[DFT (LDA)] Zn3InSe3S (P4/mmm): volume of the conventional unit cell (8 atoms) = 150.1 Å³
[r2SCAN+rVV10] Rb2TcBr2Cl4 (I4/mmm): volume of the conventional unit cell = 509.0 Å³, number of formula units Z = 2